Computed values

tetragonal AgCuAl$_2$Te$_4$ (I$\bar{4}$, #82) by r2SCAN+rVV10 and r2SCAN => largest longitudinal e 0.03 C/m², largest longitudinal d 0.5 pC/N, largest shear d 1.5 pC/N, size of hydrostatic d 0.0 pC/N, largest longitudinal g 5.9 mV m/N, largest thickness coupling k2 0.0 %
monoclinic Zr$_2$VTe$_4$ (C2/m, #12) by r2SCAN+rVV10 => states at Fermi level with spin-orbit coupling 0.37 per eV per atom
tetragonal Fe$_2$SeS (P4mm, #99), T/K = 300 by r2SCAN+rVV10 => lattice thermal conductivity (a) 8.9 W/(m K), lattice thermal conductivity (b) 8.9 W/(m K), lattice thermal conductivity (c) 1.6 W/(m K)
orthorhombic Zr$_2$O(AsO$_4$)$_2$ (Cmce, #64) by DFT (r2SCAN) => field gradient Vzz (Zr) -11.0 ×10²¹ V/m², field gradient's asymmetry (Zr) 0.09, quadrupole coupling size (Zr) 46.8 MHz, highest NQR line (Zr) 14.0 MHz, field gradient Vzz (As) 6.98 ×10²¹ V/m², field gradient's asymmetry (As) 0.47
amorphous 73.9SiO$_2$·17.4CaO·8.7P$_2$O$_5$ by DFT (r2SCAN) (remark: a learned potential made the glass) => static dielectric constant 4.774
amorphous 31.2Y$_2$O$_3$·28.8Ta$_2$O$_5$·40TiO$_2$ by r2SCAN+rVV10 (remark: a learned potential made the glass) => electronic dielectric constant 4.38, static dielectric constant 22.0
Be3MgSeTe3 (R3m) by DD-RSH-CAM => computed smallest direct gap 2.868 eV
tetragonal FeCuP (P4/nmm, #129) by DFT-PBEsol => volume 11.7 Å³/atom
Sr2Pd3ZnGa4 (P-4m2), on the lattice of Sr2Au3ZnGa4 by WC => density of states within about 0.2 eV of the Fermi level 0.543 states/eV per atom
Na3PaGe2Se6 (C2/m) by r2SCAN+rVV10 => computed least direct gap with spin-orbit coupling 1.13 eV
orthorhombic LaMnZr$_2$N$_4$ (Cmcm, #63) by DFT (r2SCAN) => plasma frequency 2.12 eV, rms Fermi velocity 3.02 ×10⁵ m/s, resistivity times mean free path 37.1 ×10⁻¹⁶ Ω m², lowest plasma frequency 1.46 eV, highest plasma frequency 3.00 eV, resistivity times mean free path along best axis 21.9 ×10⁻¹⁶ Ω m²
triclinic BaAu$_6$Ga$_2$Ge$_2$ (P$\bar{1}$, #2) by DFT (r2SCAN) => quadrupole coupling size (Ga) 15.1 MHz, highest NQR line (Ga) 8.12 MHz, field gradient Vzz (Ge) -4.56 ×10²¹ V/m², field gradient's asymmetry (Ge) 0.71, quadrupole coupling size (Ge) 21.6 MHz, highest NQR line (Ge) 3.45 MHz
tetragonal SrMnC (P4/nmm, #129) by r2SCAN+rVV10 => unscreened plasma energy of free electrons 2.23 eV, least unscreened plasma energy over polarisations 0.58 eV, lowest plasmon 11.07 eV, plasmonic quality −ε1/ε2 at 633 nm 0.20, sunlight absorbed by an opaque piece 55 %, daylight through a 10 nm film 50 %
tetragonal CdZn$_4$O$_5$ (I$\bar{4}$m2, #119), Li incorporated on the Zn sublattice, on the 4e position, fractional coordinates 0, 0, 0.2 by r2SCAN with HSE06 band edges (remark: further charges may be stable) => unpaired electrons (charge 0) 1, unpaired electrons (charge -1) 0.00
Y2Pt4AgGe3 (P-4m2) by DFT (r2SCAN) => resistivity times mean free path along worst axis 23.0 ×10⁻¹⁶ Ω m²
monoclinic Na$_2$MnTiSe$_4$ (P2/m, #10) by r2SCAN + spin-orbit coupling => magnetic anisotropy constant 0.12 MJ/m³, magnetic anisotropy energy 0.062 meV per magnetic atom, magnetic anisotropy field 0.86 T, magnetic hardness parameter 1.13, bound on the energy product 23 kJ/m³, spin magnetisation 0.34 T
SnGeTe2 (R3m) by r2SCAN+rVV10 => bulk modulus 26 GPa
Rb2SiSe4 (C2/m) by r2SCAN+rVV10 => mean Bader charge (Rb) 0.82 e, mean Bader charge (Si) 2.26 e, mean Bader charge (Se) -0.98 e
cubic Ba$_2$AuBi (Fm$\bar{3}$m, #225) by DFT (r2SCAN) => electronic permittivity by r2SCAN 16.85
tetragonal Na$_2$Ca$_2$Ta$_3$O$_{10}$ (I4/mmm, #139) by DFT (r2SCAN) => interband ε2 (0.5 eV) 5.1, interband ε2 (0.75 eV) 1.5, interband ε2 (1 eV) 0.49, interband ε2 (1.25 eV) 0.38, interband ε2 (1.5 eV) 0.26, interband ε2 (2 eV) 0.12
cubic Ba$_2$FeTiO$_6$ (Fm$\bar{3}$m, #225) by r2SCAN+U => magnetisation 0.37 T
cubic Ba$_2$LuSbO$_6$ (Fm$\bar{3}$m, #225) by hybrid DFT (HSE06) => computed band gap 5.41 eV
fluorite calcium difluoride, complex of a F self-interstitial and a F self-interstitial by DFT (r2SCAN) => transition level above valence band (+1/0) 0.07 eV, transition level above valence band (0/-1) 1.04 eV, transition level above valence band (-1/-2) 1.33 eV
rhombohedral Sr$_2$Ir$_3$Sn (R$\bar{3}$m, #166) by DFT (r2SCAN) => absorption of a small sphere in water (400 to 700 nm) 24 μm²/μm³, absorption of a small sphere in water (700 to 1350 nm) 4.0 μm²/μm³